Simulation summary

Q: What does GGA-PBE give for Sn (tin) in Imma, no. 74?
A: The unit cell volume is 112.8 Å³, the number of atoms in the cell is 4 and the volume per atom is 28.19 Å³.

Task: estimate the rMS-RPBEl result for CuTlSe<sub>2</sub> in P-4m2, no. 115.
Answer: unit cell volume (4 atoms) 104.9 Å³

Q: What does r²SCAN+rVV10 give for Ba2MnInSe5 in Cmc2_1?
A: The conventional cell volume is 1019 Å³ and the number of formula units Z is 4.

Task: estimate the PET-MAD-S 1.6 (machine-learned potential) result for CSi<sub>5</sub> in Amm2, no. 38.
Answer: cell volume V (24 atoms) 399.1 Å³

Q: What does rMS-RPBEl give for MgAu<sub>2</sub>Al in P4/mmm, no. 123?
A: The volume of the conventional unit cell (Z = 1) is 66.82 Å³.

Q: What does PET-OMat-S (machine-learned potential) give for Pu<sub>3</sub>Al in P4mm, no. 99?
A: The unit cell volume (4 atoms) is 84.76 Å³.

Q: What does GGA-PBE give for PrPt in Pnma?
A: The volume of the conventional unit cell is 199.8 Å³, the number of formula units Z is 4 and the volume per atom is 24.97 Å³.

Task: estimate the r²SCAN+U result for Ba7Fe7F34 in C2/m.
Answer: volume of the unit cell 1462 Å³, number of formula units Z 2 and volume per atom 15.23 Å³

Q: What does r²SCAN give for Ruddlesden-Popper barium orthostannate in I4/mmm, no. 139?
A: The conventional cell volume (Z = 2) is 230.6 Å³.

Task: estimate the r²SCAN+rVV10 result for Sc<sub>4</sub>GeTe<sub>3</sub> in Pm-3m, no. 221.
Answer: conventional cell volume (Z = 1) 192.2 Å³

Task: estimate the r²SCAN result for ZrNb2Al in P4/mmm.
Answer: cell volume V 74.48 Å³, number of formula units Z 1 and volume per atom 18.62 Å³

Task: estimate the PET-MAD-S 1.6 (machine-learned potential) result for SrAlGeH in P3m1.
Answer: volume of the conventional unit cell (Z = 1) 77.61 Å³

Task: estimate the rev-vdW-DF2 result for 1T-zirconium diselenide.
Answer: conventional cell volume 75.45 Å³, number of atoms in the cell 3 and volume per atom 25.15 Å³

Q: What does SevenNet-0 (machine-learned potential) give for Sc<sub>3</sub>CoNi<sub>2</sub> in P4/mmm, no. 123?
A: The volume of the conventional unit cell is 93.75 Å³ and the number of atoms in the cell is 6.

Task: estimate the PET-OMat-S (machine-learned potential) result for CaMgCdS<sub>3</sub> in P-62m, no. 189.
Answer: unit cell volume (Z = 2) 277.4 Å³

Task: estimate the BLYP result for In3AlN4 in P3m1.
Answer: conventional cell volume 121.7 Å³ and number of formula units Z 1